Computed values

Crystal & Symmetry & Functional & Remark & Volume of the conventional unit cell (hexagonal axes) [Å³] & Number of formula units Z \\
\hline
rhombohedral Mg$_2$CdCo$_3$O$_6$ & R3, no. 146 & DFT (PBEsol) & not the ground state & 436.9 & 3 \\